Simulation summary

- Sc₄RuIn in C2/c: r2SCAN formation energy per atom -0.41 eV per atom